Simulation summary

CdZnTe2(001) with a TiN overlayer / r2SCAN with HSE06 band edges (remark: this method failed a lab check: a barrier's change between two contacts on one III–V crystal; this method failed a lab check: a barrier's change between two nitrides or other such compounds on Si or Ge) / electron injection barrier 0.584 eV / hole injection barrier 0.893 eV
triclinic NaTbP2S6 (P-1) / r2SCAN shifted to the HSE06 gap (remark: 4f levels left out) / direct-transition absorption onset at α = 1 × 10⁴ cm⁻¹ 3.76 eV / computed excess of the optical onset over the energy gap 0.19 eV / direct-transition absorption onset at α = 10 × 10⁴ cm⁻¹ 4.20 eV / α_dir(589 nm) 0.00 per μm / photovoltaic efficiency limit of a 0.5 μm film from direct optical transitions 0.5 %
rhombohedral Y8AsP4S3 (R-3m) / r2SCAN / E_f -2.08 eV atom⁻¹
tetragonal FrRb3S2 (P-4m2) / r2SCAN+rVV10 / average volume per atom 40.4 Å^3/atom
orthorhombic BaSr2TiO5 (Immm), (1 0 0)-oriented surface, BaSr2TiO5 termination above BaSr2TiO5 / r2SCAN / E_surf 1.07 J/m2
rhombohedral NaBe4P3 (R-3m) / PET-OMat-S (machine-learned potential) / lowest Γ-point phonon frequency excluding acoustic modes (imaginary reported as negative) 118.8 cm-1 / average lattice thermal conductivity at room temperature 6.369 W/m·K / in-plane (⊥ c) lattice thermal conductivity at room temperature 8.293 W/m·K / κL,c(300 K) 2.521 W/m·K / lattice thermal conductivity (κxx + κyy + κzz)/3 at room temperature with one isotope per element 6.369 W/m·K
rhombohedral Cs2PdNp3O12 (R-3m) / r2SCAN+U / magnitude of the spin contribution to the neptunium magnetic moment in the presence of SOC 0.95 μ_B / net spin magnetic moment including spin–orbit interaction 0.95 μB per formula unit
trigonal Rb2IrF6 (P-3m1) / r2SCAN / computed bandgap energy 0.55 eV
AlSiCN (P3m1) / the study of doping limits (r2SCAN, against HSE06's band edges) / depth of the n-type pinning level below the bottom of the conduction band 0.73 eV / p-type dopability limit above the valence band edge 0.70 eV / max(n-type doping limit below CBM, p-type doping limit above VBM) 0.73 eV
hexagonal Ca2Mg2CuP3 (P63/mmc), CB electrons / r2SCAN + SOC (remark: The undoped crystal's own electrons and holes change the coefficient by 10 μV/K or more up to 10¹⁹ per cm³ at 900 K, and the second set's often at heavier doping and lower temperature too. Those values hang on the gap, and on giving electrons and holes the same relaxation time. r2SCAN usually makes a gap too narrow. HSE06 gives these bands a gap of 1.15 eV) / S at carrier concentration 1e+18 cm⁻³ and T = 900 K -189 uV/K / S at carrier concentration 1e+19 cm⁻³ and T = 900 K -443 uV/K / S at carrier concentration 1e+20 cm⁻³ and T = 900 K -274 uV/K / S at carrier concentration 1e+21 cm⁻³ and T = 900 K -123 uV/K
chalcopyrite CdSiSb2, (2 1 1)-oriented surface / r2SCAN+rVV10 / E_surf 0.70 J/m2
monoclinic Ca3CoO6 (C2) / r2SCAN+U / b-axis hole effective mass 9.4 m_0 / hole effective mass at 9 degrees from the direction perpendicular to the bc plane 9.6 m_0 / hole band mass in a direction inclined at 9° to [001] 33 m_0